Calculated properties

compound  symmetry  theory  remark  net magnetic moment [μB/formula unit]
Ta3CoB3  Cmcm  r2SCAN  the magnetic order is undecided  0.00
ErAuZn4  F-43m  r2SCAN  another spin order may be lower  2.90